magnesium zinc oxide Mg<sub>6</sub>ZnO<sub>7</sub> in R-3m | DFT-PBEsol | conventional cell volume (hexagonal axes) 394.4 Å³ | number of formula units Z 3 | volume per atom 9.390 Å³